Ru3AlGe2 (space group P4/mmm)
functional: r2SCAN meta-GGA
convex hull distance ΔE_hull: 11 meV atom⁻¹
E_coh: 5.46 eV atom⁻¹
DOS at E_F: 0.26 per eV per atom
bare Sommerfeld coefficient: 3.66 mJ/(mol K²)
theoretical density: 9.79 g/cm^3

TaBa₃O₆ (space group C2/m)
functional: r2SCAN meta-GGA
convex hull distance ΔE_hull: 104 meV atom⁻¹
E_coh: 6.03 eV atom⁻¹
DOS at E_F: 0.47 per eV per atom
bare Sommerfeld coefficient: 11.1 mJ/(mol K²)
theoretical density: 6.54 g/cm^3
formation energy E_f calculated with spin–orbit coupling (SOC): -2.915 eV atom⁻¹

GaMgYGe₂ (space group P3m1)
functional: r2SCAN meta-GGA
convex hull distance ΔE_hull: 3 meV atom⁻¹
E_coh: 3.83 eV atom⁻¹
DOS at E_F: 0.12 per eV per atom
bare Sommerfeld coefficient: 1.40 mJ/(mol K²)
theoretical density: 5.02 g/cm^3

Ca2LaIr9 (space group R-3m)
functional: r2SCAN meta-GGA
convex hull distance ΔE_hull: 43 meV atom⁻¹
E_coh: 6.44 eV atom⁻¹
DOS at E_F: 0.94 per eV per atom
bare Sommerfeld coefficient: 26.5 mJ/(mol K²)
theoretical density: 15.11 g/cm^3
formation energy E_f calculated with spin–orbit coupling (SOC): -0.442 eV atom⁻¹